Computed values

* TaIr (Pm-3m): SCAN conventional cell volume 31.63 Å³, number of atoms in the cell 2
* CuCsClI (P4/mmm): PET-OMAD-S (machine-learned potential) conventional cell volume 150.9 Å³, number of formula units Z 1
* Hf8FeCoZn2 (I4/mmm): PBEsol conventional cell volume 432.3 Å³, number of formula units Z 2
* LiCdSb (F-43m): r2SCAN+rVV10 conventional cell volume 293.9 Å³, number of atoms in the cell 12
* Hg7S5SeTe (R3m): PET-OMat-S (machine-learned potential) conventional cell volume (hexagonal axes, Z = 3) 1212 Å³
* ScHf4Ru5 (P4/mmm): r2SCAN conventional cell volume 167.8 Å³, number of atoms in the cell 10
* Au2AgIn (P4/mmm): AM05 conventional cell volume (4 atoms) 72.53 Å³, volume per atom 18.13 Å³
* Hg4S3Te (Amm2): LDA conventional cell volume (16 atoms) 430.8 Å³, volume per atom 26.92 Å³
* CaAlF5 (P21/c): r2SCAN conventional cell volume (Z = 4) 360.4 Å³
* NiCu (Amm2): r2SCAN+rVV10 conventional cell volume 129.7 Å³, number of atoms in the cell 12, volume per atom 10.80 Å³
* Nb2S5 (P21/m): r2SCAN+rVV10 conventional cell volume (Z = 2) 275.5 Å³
* Mg5Pd2Sn4 (Pbam): r2SCAN conventional cell volume 452.8 Å³, number of formula units Z 2, volume per atom 20.58 Å³
* AlIn2Se2P2 (C2/m): HSE06 conventional cell volume (Z = 2) 310.3 Å³, volume per atom 22.16 Å³
* Mg2Cd2Se3S (Imm2): PET-OMAD-S (machine-learned potential) conventional cell volume 331.7 Å³, number of formula units Z 2
* Sn3SiO8 (P2): SevenNet-0+D3(BJ) (machine-learned potential) conventional cell volume 131.9 Å³, number of formula units Z 1
* MoPd4Au3 (I4/mmm): PBEsol conventional cell volume 247.4 Å³, number of atoms in the cell 16, volume per atom 15.46 Å³
* Ta3Ag (P2/m): PET-OMAD-S (machine-learned potential) conventional cell volume (Z = 1) 69.67 Å³
* B7C2N7 (Fmm2): PBE conventional cell volume (64 atoms) 787.8 Å³
* Co7Ag (P-6m2): MACE-MPA-0 (machine-learned potential) conventional cell volume (8 atoms) 94.55 Å³, volume per atom 11.82 Å³
* Cs2NaMoCl6 double perovskite (Fm-3m): r2SCAN+U+rVV10 conventional cell volume 1116 Å³, number of atoms in the cell 40
* LaCuGaAl2 (Imm2): r2SCAN conventional cell volume (Z = 2) 193.8 Å³
* face-centered cubic Ti: revPBE conventional cell volume (4 atoms) 71.26 Å³, volume per atom 17.82 Å³
* WPtTe4 (P-3m1): PET-OMat-S (machine-learned potential) (remark: doubtful: it relaxed to a cell whose proportions differ from the given one's by over 8%) conventional cell volume 169.9 Å³, number of atoms in the cell 6
* NbI4 (Cmc21): r2SCAN+rVV10 conventional cell volume 1460 Å³, number of atoms in the cell 40, volume per atom 36.50 Å³